Computed values

Compound, Space group, Method, Result
Al2 Cu2 S3 Se1, C2, DFT-r2SCAN, conventional cell volume (16 atoms) 305.9 Å³
indium antimonide, Cmcm, OFR2, unit-cell volume (24 atoms) 666.0 Å³; volume per atom 27.75 Å³
Al2 Fe3 Si3, P1̄, DFT-PBEsol, conventional cell volume (Z = 2) 191.1 Å³
Mo2 Nb1 Ta1, P4/mmm, DFT-PBEsol, volume of the conventional unit cell 65.20 Å³; number of formula units Z 1
Cu1 Ga3 K2 Se6, C2/c, MS2, cell volume V 2525 Å³; number of atoms in the cell 96
Ag1 Au2 Y5, I4/mcm, DFT-r2SCAN, cell volume V 839.7 Å³; number of atoms in the cell 32; volume per atom 26.24 Å³
Al1 In1 N3 Y1, P3m1, DFT-r2SCAN, volume of the unit cell 71.11 Å³; number of formula units Z 1; volume per atom 11.85 Å³
Co8 Hf2 Nb1 Sc1, R3m, DFT-r2SCAN, "cell volume V (hexagonal axes, 36 atoms) 483.1 Å³"
Ba1 Mg2 P2, P3̄m1, r²SCAN+rVV10, unit cell volume 124.5 Å³; number of atoms in the cell 5
Ta₂AlC MAX phase, -, DFT-PBEsol, cell volume 113.1 Å³; number of formula units Z 2
C5 Mo2 Si3, Imm2, DFT-r2SCAN, volume of the unit cell 229.7 Å³; number of formula units Z 2
Mg2 S3 Se1 Sr2, Pmm2, DFT (LDA), cell volume 181.3 Å³; number of atoms in the cell 8